crystal & symmetry & theory & result \\
\hline
TiFe2SrO6 & R32, no. 155 & PBEsol & volume of the unit cell (hexagonal axes) 313.0 Å³; number of formula units Z 3 \\
sodium perchlorate & C2221, no. 20 & PBE & cell volume 368.9 Å³; number of formula units Z 4 \\